First-principles data

Compound; Space group; Method; Result
CaZnAl; C2/m; r2SCAN; unit-cell volume (Z = 4) 258.0 Å³
PbS2Sn; R-3m, rhombohedral; HSEsol; "unit-cell volume (hexagonal axes) 295.8 Å³; number of formula units Z 3; volume per atom 24.65 Å³"
As4Cs4Ga2Mg; I222, orthorhombic; HSE06+D3; unit-cell volume (22 atoms) 655.6 Å³
Ag5BaGa7; Imm2, orthorhombic; r2SCAN; "unit-cell volume 500.0 Å³; number of atoms in the cell 26"
Cs3CuK2Sb2; R-3m, rhombohedral; r2SCAN+rVV10; unit-cell volume (hexagonal axes, 24 atoms) 933.6 Å³
wurtzite-stannite CdCu2GeS4; -; MS2; unit-cell volume (Z = 2) 315.5 Å³
CdHgTe2; I-42d, tetragonal; r2SCAN; unit-cell volume (16 atoms) 564.8 Å³
Pb2S2SnTe; P-3m1, trigonal; MACE-MPA-0 (machine-learned potential); "unit-cell volume 174.4 Å³; number of atoms in the cell 6; volume per atom 29.06 Å³"